crystal  space group  method  remark  result
AlSb  F-43m  HSEsol  -  net magnetic moment per formula unit 0.00 μB
YMnF6  C2/c  r2SCAN+U  the magnetic order is undecided  total spin moment per formula unit 0.00 μB
Er$_2$MnIr$_3$  P6$_3$/mmc  DFT-r2SCAN  4f moments left out  net magnetic moment 0.00 μB per formula unit
SrLaGaO$_4$  Cmcm  HSEsol  -  net magnetic moment per formula unit 0.00 μB
Sc(SCN)S  P4/nmm  r2SCAN+rVV10  -  net magnetic moment per formula unit 0.00 μB
L12 MnPt3  Pm-3m  MS2  -  total magnetic moment per formula unit 4.32 μB
CaAgCrF6  P-31c  r2SCAN+U  -  magnetic moment 3.00 μB per formula unit
ScGaO$_3$  R-3  HSE06+D3  -  total spin moment per formula unit 0.00 μB